DFT results

Within r2SCAN meta-GGA, monoclinic Ba₂Ru₃O₈ in C2/m, no. 12 is found to have a C44 of 44.8 GPa, a C55 of 49.9 GPa, a C66 of 9.5 GPa, a C15 of -2.6 GPa, a C25 of -7.1 GPa and a C35 of -8.6 GPa.
Within r2SCAN meta-GGA, orthorhombic EuDyCuS₃ in Pnma, no. 62 is found to have a C11 of 117 GPa, a C12 of 27.2 GPa, a C13 of 36.4 GPa, a C22 of 146 GPa, a C23 of 38.9 GPa and a C33 of 90.9 GPa.
Within r2SCAN+U, orthorhombic Cr₂TiO₅ in Cmcm, no. 63 is found to have a C11 of 410 GPa, a C12 of 113 GPa, a C13 of 118 GPa, a C22 of 294 GPa, a C23 of 104 GPa and a C33 of 364 GPa.
KDyP4O12 in C2/c was studied in r2SCAN meta-GGA, where its C44 equals 34.4 GPa, its C55 equals 33.0 GPa, its C66 equals 28.0 GPa, its C15 equals -2.2 GPa, its C25 equals 4.6 GPa and its C35 equals -1.7 GPa.
monoclinic CaMg₃Rh in P2₁/m, no. 11 was studied in r2SCAN meta-GGA (remark: elastically unstable), where its C44 equals 2.5 GPa, its C55 equals 18.4 GPa, its C66 equals 18.6 GPa, its C15 equals 6.4 GPa, its C25 equals 1.5 GPa and its C35 equals -6.8 GPa.
LiNbO3-type LiUO₃ was studied in r2SCAN+U, where its C11 equals 175 GPa, its C12 equals 55.9 GPa, its C13 equals 57.8 GPa, its C33 equals 141 GPa, its C44 equals 73.5 GPa and its C14 equals -19.7 GPa.
Within r2SCAN meta-GGA, orthorhombic Gd₃ONTe₂ in Pnma, no. 62 is found to have a C44 of 31.9 GPa, a C55 of 34.1 GPa and a C66 of 19.0 GPa.
triclinic Mg₂HfVO₆ in P1, no. 1 was studied in r2SCAN+U, where its C11 equals 323 GPa, its C12 equals 129 GPa, its C13 equals 106 GPa, its C22 equals 312 GPa, its C23 equals 113 GPa and its C33 equals 294 GPa.